First-principles data

At the DFT-r2SCAN level, MgPdPtCu in F-43m, no. 216 shows a Re ε<sub>r</sub> at 633 nm wavelength of -8.6 and an ε<sub>2</sub> at 633 nm of 18.

At the DFT-r2SCAN level, β-Pd<sub>2</sub>As shows a Re ε<sub>r</sub> at 633 nm wavelength of -6.3 and an ε<sub>2</sub> at 633 nm of 21.

At the DFT-r2SCAN level, BaRh6Si4 in P-6m2 shows a Re ε<sub>r</sub> at 633 nm wavelength of 3.0 and an ε<sub>2</sub> at 633 nm of 27.

At the DFT-r2SCAN level, Hf<sub>2</sub>TiAlN in P4/mmm, no. 123 shows a Re ε<sub>r</sub> at 633 nm wavelength of 9.7 and an ε<sub>2</sub> at 633 nm of 17.

At the DFT-r2SCAN level, V<sub>2</sub>B in Fddd, no. 70 shows a Re ε<sub>r</sub> at 633 nm wavelength of 4.5 and an ε<sub>2</sub> at 633 nm of 31.

At the DFT-r2SCAN level, Ba2In7Ge in P-4m2 shows a Re ε<sub>r</sub> at 633 nm wavelength of -1.9 and an ε<sub>2</sub> at 633 nm of 24.

At the DFT-r2SCAN level, SrLa2Ag2Al7 in R-3m shows a Re ε<sub>r</sub> at 633 nm wavelength of -4.1 and an ε<sub>2</sub> at 633 nm of 28.

According to DFT-r2SCAN, CaY2Cu4Ga2 in C2/m has a Re ε<sub>r</sub> at 633 nm wavelength of -10 and an ε<sub>2</sub> at 633 nm of 15.